With r²SCAN, we obtain for Mn2Co3Sn (space group Cmmm) a cell volume V of 152.8 Å³, a number of atoms in the cell of 12 and a volume per atom of 12.73 Å³.
With r²SCAN, we obtain for VNb4 (space group C2/m) a unit cell volume (Z = 2) of 171.1 Å³ and a volume per atom of 17.11 Å³.
With PBE+D3(BJ), we obtain for Ge2S2SeTe (space group P3m1) a unit cell volume of 131.6 Å³, a number of atoms in the cell of 6 and a volume per atom of 21.93 Å³.
With r²SCAN, we obtain for MgBeZn2S4 (space group R3m) a unit cell volume (hexagonal axes) of 456.5 Å³, a number of atoms in the cell of 24 and a volume per atom of 19.02 Å³.
With r²SCAN, we obtain for Ga2AsSb (space group I-42d) a unit cell volume of 410.2 Å³ and a number of atoms in the cell of 16.
With r²SCAN, we obtain for PtRhCu2 (space group Cmmm) a volume of the conventional unit cell of 105.1 Å³ and a number of formula units Z of 2.
Calculations on NbPtAl2 (space group Cmmm) with SOGGA yield a volume of the unit cell (8 atoms) of 121.8 Å³.
With HSE06, we obtain for NaCaTiBiO6 (space group F-43m) a volume of the unit cell (Z = 4) of 500.1 Å³.
With PBEsol, we obtain for In3Al2P3Sb2 (space group R3m) a volume of the unit cell (hexagonal axes) of 803.0 Å³, a number of atoms in the cell of 30 and a volume per atom of 26.77 Å³.
With r2SCAN+U, we obtain for SrLaAlTiO6 (space group R3) a volume of the unit cell (hexagonal axes) of 341.7 Å³ and a number of atoms in the cell of 30.
Calculations on Ra2Fe4AsP3 (space group Amm2) with PBEsol yield a unit cell volume (20 atoms) of 367.2 Å³.
With r²SCAN, we obtain for wurtzite BeSe (space group P6_3mc) a conventional cell volume of 69.15 Å³ and a number of atoms in the cell of 4.
With r²SCAN, we obtain for ScInGa2N4 (space group Cm) a cell volume of 174.3 Å³ and a number of formula units Z of 2.
With PBE+D3(BJ), we obtain for ZrMoPI (space group Pmm2) a unit-cell volume of 81.92 Å³, a number of formula units Z of 1 and a volume per atom of 20.48 Å³.
With MACE-MPA-0 (machine-learned potential), we obtain for Ba2NbSnO6 (space group P4/mmm) a volume of the conventional unit cell of 147.7 Å³, a number of atoms in the cell of 10 and a volume per atom of 14.77 Å³.
With r2SCAN+rVV10, we obtain for Cs2Ni2PdS4 (space group Fmmm) a volume of the unit cell of 871.2 Å³, a number of formula units Z of 4 and a volume per atom of 24.20 Å³.
With PW91, we obtain for alpha-quartz SiO2 (space group P3_221) a unit-cell volume of 121.2 Å³ and a number of atoms in the cell of 9.
With r²SCAN, we obtain for Y6Co2In (space group Immm) a unit cell volume (36 atoms) of 930.2 Å³ and a volume per atom of 25.84 Å³.
Calculations on Fr4Pd(PO4)2 (space group P-1) with r²SCAN yield a volume of the conventional unit cell (15 atoms) of 336.3 Å³.
Calculations on Eu2AlSiO6 (space group P4/mmm) with HSE06 yield a unit cell volume (Z = 1) of 100.9 Å³.
With PBEsol, we obtain for Ca2BiI (space group P4/mmm) a conventional cell volume of 131.5 Å³ and a number of atoms in the cell of 4.
With r2SCAN0, we obtain for Re2Al (space group I4/mmm) a cell volume V (6 atoms) of 83.70 Å³.
With r2SCANh, we obtain for geikielite (MgTiO3) a cell volume V (hexagonal axes) of 304.5 Å³ and a number of atoms in the cell of 30.
Calculations on Ta3NbC4 (space group Fmmm) with AM05 yield a volume of the conventional unit cell of 350.7 Å³ and a number of formula units Z of 4.
With PBEsol, we obtain for BaMg5Cd2 (space group Immm) a unit cell volume of 423.8 Å³ and a number of atoms in the cell of 16.
Calculations on B2 PdAl (space group Pm-3m) with optB88-vdW yield a unit-cell volume of 29.36 Å³ and a number of atoms in the cell of 2.
Calculations on NbVMo4 (space group Cmmm) with r2SCAN+rVV10+SOC yield a cell volume V (12 atoms) of 185.5 Å³.
Calculations on C8H10Se4 (space group P2_1) with MACE-MPA-0+D3(BJ) (machine-learned potential) yield a unit cell volume (Z = 2) of 592.3 Å³.
Calculations on Ta3W2Nb (space group Cmm2) with MACE-MPA-0 (machine-learned potential) yield a unit-cell volume of 210.5 Å³ and a number of formula units Z of 2.
Calculations on LiGaSi2N4 (space group P2_1) with HSE06 yield a conventional cell volume (16 atoms) of 158.4 Å³.
Calculations on In4GaAs4Sb (space group I-4m2) with MACE-MPA-0 (machine-learned potential) yield a unit cell volume of 594.8 Å³ and a number of formula units Z of 2.
Calculations on Mn5Hg2S6Se (space group Imm2) with HSE06 (remark: not the ground state) yield a cell volume V of 677.3 Å³ and a number of formula units Z of 2.